Simulation summary

Task: estimate the r²SCAN result for RhTiGe (space group P-62m, No. 189).
Answer: wavelength at the reflectance minimum 570 nm and dip reflectance 50 %

Task: estimate the r²SCAN result for Pd6Y2P (space group Fm-3m, No. 225) (remark: elastically unstable).
Answer: elastic tensor component C11 195 GPa, elastic tensor component C12 113 GPa and elastic tensor component C44 -8.2 GPa

Q: What does r²SCAN+rVV10 give for tetragonal BaTe2 (100) covered by β′-TaRu (110), fit 2 (remark: this method failed a lab check: work of separation)?
A: The interface separation energy is 2.18 J m-2.

Task: estimate the r²SCAN result for Co3W(001) (space group Pmmn, No. 59) (outermost layer 2 Co, subsurface Co).
Answer: surface formation energy 2.63 J m-2

Task: estimate the r²SCAN+rVV10 with HSE06 band edges result for monoclinic YTaO4 (010) grown on rhombohedral RbSmO2 (10-14) (remark: 4f levels left out).
Answer: valence band offset of YTaO4 with respect to RbSmO2 -1.35 eV and conduction band offset of YTaO4 with respect to RbSmO2 -0.60 eV

Q: What does r²SCAN+rVV10 with HSE06 band edges give for Pd (001) on YF3 (001) (β-YF3 structure)?
A: The ΦBn is 5.00 eV.

Q: What does HSE06 with spin–orbit coupling give for p-type carriers in Na2CN2 (space group C2/m, No. 12)?
A: The peak thermoelectric power factor per relaxation time at 300 K is 26 ×10¹⁰ W/(m K² s), the peak thermoelectric power factor per relaxation time at 600 K is 48 ×10¹⁰ W/(m K² s) and the peak thermoelectric power factor per relaxation time at 900 K is 58 ×10¹⁰ W/(m K² s).

Q: What does HSE give for ZrCl (space group P-3m1)?
A: The computed band gap is 0.00 eV.

Q: What does TASK give for ordered AgIn0.5Al0.5Se0.5S1.5 (space group P1, No. 1)?
A: The computed direct gap Eg,dir is 2.263 eV.

Q: What does r²SCAN+rVV10 shifted to the HSE06 gap give for Ag2CeK2Se4 (space group C2/m, No. 12)?
A: The computed absorption onset energy minus bandgap is 0.32 eV, the direct-transition absorption onset at α = 10 × 10⁴ cm⁻¹ is 2.01 eV, the absorption coefficient at 589 nm from direct transitions is 14 per μm and the limiting efficiency of a 0.5-micrometre-thick solar cell based on the direct absorption spectrum is 20.4 %.

Task: estimate the r²SCAN result for Hg4SiS6 (space group Cc).
Answer: energy above hull (E_hull) 13 meV atom⁻¹, cohesive energy 2.57 eV atom⁻¹, theoretical density 6.47 g/cm3 and spin-orbit-corrected formation energy per atom -0.376 eV atom⁻¹
As measured, Hg4SiS6 (Cc) has a density of 6.67 g/cm³ (monoclinic).

Q: What does r²SCAN give for YCuSe2 (space group P-421m)?
A: The valence-band separation Ev1 − Ev2 is 0.00 eV.

Q: What does MACE-MPA-0 (machine-learned potential) give for Sc3HfO6 (space group P21/m)?
A: The formation energy is -3.53 eV atom⁻¹.

Task: estimate the r²SCAN result for PdK2RbF6 (space group P21/c, No. 14).
Answer: 2p-projected electron count per F site in the occupied bands 5.7 and occupied F 2p band center relative to the valence band maximum -3.63 eV

Task: estimate the r²SCAN result for KBaSnNbO6 (space group F-43m).
Answer: mean atomic volume 13.4 Å3/atom

Q: What does mBEEF give for VMo (space group Pm-3m)?
A: The formation energy is -0.16 eV atom⁻¹.